| compound | theory | remark | ⟨v$_F$⟩ [10⁵ m/s] |
|---|---|---|---|
| B1 ZnTe | TM | doubtful | 6.604 |